DFT results

- molybdenum manganese gallium carbide MoMnGaC in #187: r²SCAN magnitude of e²qQ/h at the Mn site 12.2 MHz, frequency of the uppermost Mn NQR line 3.65 MHz, principal component of the electric field gradient at the carbon site 0.42 ×10²¹ V/m², EFG asymmetry parameter η at the C site 0.00
- magnesium manganese indium oxide MgMnInO$_4$ in #91: r²SCAN+U magnitude of e²qQ/h at the Mn site 30.8 MHz, frequency of the uppermost Mn NQR line 9.10 MHz, principal component of the electric field gradient at the indium site -1.95 ×10²¹ V/m², EFG asymmetry parameter η at the In site 0.12, magnitude of e²qQ/h at the In site 36.5 MHz, frequency of the uppermost In NQR line 6.07 MHz
- Hf-Fe-Ru-Ga compound HfFeRuGa in #119: r²SCAN magnitude of e²qQ/h at the Ga site 0.996 MHz, frequency of the uppermost Ga NQR line 0.516 MHz
- Zn-Ga-Al compound ZnGa$_2$Al$_2$ in #72: r²SCAN magnitude of e²qQ/h at the Ga site 19.4 MHz, frequency of the uppermost Ga NQR line 9.72 MHz, principal component of the electric field gradient at the aluminum site -0.76 ×10²¹ V/m², EFG asymmetry parameter η at the Al site 0.11, magnitude of e²qQ/h at the Al site 2.68 MHz, frequency of the uppermost Al NQR line 0.802 MHz
- Ca-Mg-Ga-Al compound Ca$_2$MgGa$_4$Al$_3$ in #115: r²SCAN magnitude of e²qQ/h at the Mg site 3.98 MHz, frequency of the uppermost Mg NQR line 1.20 MHz
- strontium titanium vanadium oxide Sr$_2$TiVO$_6$ in #12: r²SCAN+U magnitude of e²qQ/h at the Ti site 7.03 MHz, frequency of the uppermost Ti NQR line 1.50 MHz, principal component of the electric field gradient at the vanadium site 9.00 ×10²¹ V/m², EFG asymmetry parameter η at the V site 0.44, magnitude of e²qQ/h at the V site 11.3 MHz, frequency of the uppermost V NQR line 2.38 MHz
- Sc-Mg-Al compound Sc$_3$MgAl$_2$ in #123: r²SCAN magnitude of e²qQ/h at the Al site 2.02 MHz, frequency of the uppermost Al NQR line 0.606 MHz
- barium palladium germanide BaPd$_9$Ge$_2$ in #141: r²SCAN magnitude of e²qQ/h at the Ge site 34.9 MHz, frequency of the uppermost Ge NQR line 5.73 MHz
- yttrium iron boride YFe$_4$B$_4$ in #86: r²SCAN magnitude of e²qQ/h at the B site 1.20 MHz, frequency of the uppermost B NQR line 0.602 MHz
- HfMnSi in P4/nmm: r²SCAN magnitude of e²qQ/h at the Mn site 6.58 MHz, frequency of the uppermost Mn NQR line 1.97 MHz, principal component of the electric field gradient at the silicon site -0.20 ×10²¹ V/m², EFG asymmetry parameter η at the Si site 0.00
- rubidium lanthanum selenide RbLaSe$_2$ in #194: r²SCAN+rVV10 magnitude of e²qQ/h at the La site 20.9 MHz, frequency of the uppermost La NQR line 4.47 MHz, principal component of the electric field gradient at the selenium site 0.43 ×10²¹ V/m², EFG asymmetry parameter η at the Se site 0.00
- La-Cu-Zn compound La$_2$CuZn in #123: r²SCAN magnitude of e²qQ/h at the Cu site 0.927 MHz, frequency of the uppermost Cu NQR line 0.464 MHz
- BaMnTeO$_6$ in #149: r²SCAN+U magnitude of e²qQ/h at the O site 5.66 MHz, frequency of the uppermost O NQR line 1.51 MHz
- lithium thallium technetium chloride LiTlTcCl$_6$ in #163: r²SCAN+rVV10 magnitude of e²qQ/h at the Cl site 29.5 MHz, frequency of the uppermost Cl NQR line 14.9 MHz
- monoclinic PbLaCoSbO6 in Pc, monoclinic: r²SCAN+U magnitude of e²qQ/h at the Sb site 9.53 MHz, frequency of the uppermost Sb NQR line 2.65 MHz
- titanium cobalt silicide TiCoSi in #62: r²SCAN magnitude of e²qQ/h at the Co site 26.6 MHz, frequency of the uppermost Co NQR line 5.30 MHz, principal component of the electric field gradient at the silicon site -1.42 ×10²¹ V/m², EFG asymmetry parameter η at the Si site 0.50
- Mn2Pd3Al in P2/m: r²SCAN magnitude of e²qQ/h at the Al site 3.37 MHz, frequency of the uppermost Al NQR line 1.01 MHz
- calcium iridium germanide CaIr$_4$Ge$_2$ in #136: r²SCAN magnitude of e²qQ/h at the Ge site 33.1 MHz, frequency of the uppermost Ge NQR line 5.50 MHz
- cesium copper mercury chloride CsCuHg$_2$Cl$_8$ in #2: r²SCAN+rVV10 magnitude of e²qQ/h at the Cu site 79.3 MHz, frequency of the uppermost Cu NQR line 39.6 MHz
- La-Mg-Au-Tl compound La$_3$Mg$_3$AuTl$_2$ in #189: r²SCAN magnitude of e²qQ/h at the Mg site 0.838 MHz, frequency of the uppermost Mg NQR line 0.250 MHz, principal component of the electric field gradient at the thallium site -23.3 ×10²¹ V/m², EFG asymmetry parameter η at the Tl site 0.00
- KLaMgS3 in Pnma: r²SCAN+rVV10 magnitude of e²qQ/h at the La site 33.4 MHz, frequency of the uppermost La NQR line 6.85 MHz, principal component of the electric field gradient at the magnesium site 1.20 ×10²¹ V/m², EFG asymmetry parameter η at the Mg site 0.14, magnitude of e²qQ/h at the Mg site 5.76 MHz, frequency of the uppermost Mg NQR line 1.72 MHz
- SrCoSeO$_6$ in #5: r²SCAN+U magnitude of e²qQ/h at the Co site 146 MHz, frequency of the uppermost Co NQR line 31.0 MHz, principal component of the electric field gradient at the selenium site 3.58 ×10²¹ V/m², EFG asymmetry parameter η at the Se site 0.09
- rubidium copper zinc fluoride Rb$_2$CuZnF$_6$ in #47: r²SCAN+U magnitude of e²qQ/h at the Cu site 181 MHz, frequency of the uppermost Cu NQR line 91.2 MHz, principal component of the electric field gradient at the zinc site -2.03 ×10²¹ V/m², EFG asymmetry parameter η at the Zn site 0.03, magnitude of e²qQ/h at the Zn site 5.98 MHz, frequency of the uppermost Zn NQR line 1.79 MHz
- calcium lanthanum palladium antimonide CaLa$_2$Pd$_4$Sb$_3$ in #115: r²SCAN magnitude of e²qQ/h at the La site 32.4 MHz, frequency of the uppermost La NQR line 6.90 MHz
- C$_{14}$H$_{14}$ClNO$_5$ in #4: r²SCAN+rVV10 magnitude of e²qQ/h at the Cl site 69.2 MHz, frequency of the uppermost Cl NQR line 34.6 MHz
- Mg-Ru-Rh-Sn compound Mg$_3$Ru$_2$RhSn$_3$ in #189: r²SCAN magnitude of e²qQ/h at the Ru site 58.9 MHz, frequency of the uppermost Ru NQR line 17.7 MHz, principal component of the electric field gradient at the rhodium site 7.35 ×10²¹ V/m², EFG asymmetry parameter η at the Rh site 0.00, principal component of the electric field gradient at the tin site 11.2 ×10²¹ V/m², EFG asymmetry parameter η at the Sn site 0.15
- Mg-Rh-Pd compound Mg$_4$Rh$_3$Pd in #139: r²SCAN magnitude of e²qQ/h at the Pd site 10.8 MHz, frequency of the uppermost Pd NQR line 3.23 MHz
- palladium titanium antimonide Pd$_2$TiSb in #123: r²SCAN magnitude of e²qQ/h at the Ti site 8.21 MHz, frequency of the uppermost Ti NQR line 1.76 MHz, principal component of the electric field gradient at the antimony site 19.4 ×10²¹ V/m², EFG asymmetry parameter η at the Sb site 0.00, magnitude of e²qQ/h at the Sb site 255 MHz, frequency of the uppermost Sb NQR line 76.6 MHz
- La-Mg-Au-Zn compound La$_2$MgAu$_3$Zn$_4$ in #115: r²SCAN magnitude of e²qQ/h at the Mg site 4.93 MHz, frequency of the uppermost Mg NQR line 1.48 MHz
- manganese vanadium selenide MnVSe$_4$ in #12: r²SCAN+rVV10 magnitude of e²qQ/h at the V site 4.76 MHz, frequency of the uppermost V NQR line 1.00 MHz
- strontium palladium arsenide SrPdAs in #109: r²SCAN magnitude of e²qQ/h at the As site 41.1 MHz, frequency of the uppermost As NQR line 21.1 MHz
- Gd2V2O7 in Fd-3m: r²SCAN+U magnitude of e²qQ/h at the V site 10.1 MHz, frequency of the uppermost V NQR line 2.17 MHz